{"formula": "hexagonal Ce7 Ni3", "sg": "P6₃mc", "xc": "vdW-DF-cx", "remark": "it relaxed far from the starting structure", "total magnetic moment per formula unit [μB]": 0.00}
{"formula": "rhombohedral Ba3 Ge2 Po6", "sg": "R3̄c", "xc": "DFT-HSE06", "total magnetic moment per formula unit [μB]": 0.00}
{"formula": "Sc3Co2Ga", "sg": "P4/mmm", "xc": "DFT-HSE06", "remark": "other calculations of this phase find no net moment", "total magnetic moment per formula unit [μB]": 1.39}
{"formula": "orthorhombic manganese(II) selenate (MnSeO₄)", "sg": "Cmcm", "xc": "revTPSS", "remark": "other calculations of this phase find no net moment", "total magnetic moment per formula unit [μB]": 5.00}
{"formula": "tetragonal Ag3 Co1 Sc4", "sg": "P4/mmm", "xc": "DFT-r2SCAN", "total magnetic moment per formula unit [μB]": 0.62}
{"formula": "trigonal Cd3 Mn1 S4", "sg": "P3m1", "xc": "DFT-r2SCAN", "total magnetic moment per formula unit [μB]": 0.00}
{"formula": "tetragonal Fe1 Ni1 Pt2", "sg": "P4/mmm", "xc": "BLYP", "total magnetic moment per formula unit [μB]": 4.62}
{"formula": "BaNb2O3", "sg": "Cmcm", "xc": "DFT-r2SCAN", "total magnetic moment per formula unit [μB]": 0.00}
{"formula": "LiMgBN2", "sg": "I-4m2", "xc": "rev-vdW-DF2", "total magnetic moment per formula unit [μB]": 0.00}
{"formula": "tetragonal Pm1 Sn3 U1", "sg": "P4̄m2", "xc": "DFT-r2SCAN", "remark": "4f moments left out", "total magnetic moment per formula unit [μB]": 0.00}
{"formula": "orthorhombic K1 Mn1 O4 Y1", "sg": "Pbcm", "xc": "PBE+U", "total magnetic moment per formula unit [μB]": 3.00}
{"formula": "orthorhombic Co3 Ni6 Rh3 Zr4", "sg": "Fmmm", "xc": "DFT-PBEsol", "remark": "another spin order may be lower", "total magnetic moment per formula unit [μB]": 3.67}
{"formula": "TiAs", "sg": "P63/mmc", "xc": "DFT-r2SCAN", "total magnetic moment per formula unit [μB]": 0.00}
{"formula": "tetragonal Ge2 Ir2 Tb1", "sg": "P4/nmm", "xc": "TM", "remark": "another spin order may be lower", "total magnetic moment per formula unit [μB]": 6.05}
{"formula": "triclinic O6 Th1 W1 Zn1", "sg": "P1̄", "xc": "DFT-r2SCAN", "total magnetic moment per formula unit [μB]": 0.00}
{"formula": "tetragonal Nb1 O1 S1", "sg": "P4/nmm", "xc": "r2SCAN+rVV10", "total magnetic moment per formula unit [μB]": 0.00}